Calculated properties

formula  symmetry  theory  result
Nb10Si3B3  Fmm2, no. 42  DFT-r2SCAN  real permittivity ε′ at 633 nm 4.7; imaginary permittivity ε″ at 633 nm 22
plutonium rhodium phosphide Pu2Rh3P  R-3m, no. 166  DFT-r2SCAN  computed fundamental gap including spin–orbit effects 0.00 eV